SbAsO₄ [I4₁/a]
functional: SCAN+rVV10
volume of the unit cell: 288.2 Å³
number of atoms in the cell: 24

Pd₂GaPb₃ [Fmm2]
functional: optPBE-vdW
volume of the unit cell (24 atoms): 552.6 Å³

Pt₄AgPdPb₂ [I4/mmm]
functional: PET-OMAD-S (machine-learned potential)
volume of the unit cell: 272.6 Å³
number of atoms in the cell: 16
volume per atom: 17.03 Å³

EuAuGe [P6₃/mmc]
functional: r2SCAN meta-GGA
volume of the unit cell (6 atoms): 142.0 Å³

ZnTe [F-43m]
functional: r2SCANh
volume of the unit cell (8 atoms): 228.8 Å³

Pd4GeSi [P-6m2]
functional: PET-OMat-S (machine-learned potential)
volume of the unit cell: 89.25 Å³
number of atoms in the cell: 6

lanarkite (Pb₂SO₅)
functional: SevenNet-l3i5 (machine-learned potential)
volume of the unit cell: 529.1 Å³
number of formula units Z: 4

RbSnF₃ [R3̄]
functional: vdW-DF-cx
volume of the unit cell (hexagonal axes, 30 atoms): 636.3 Å³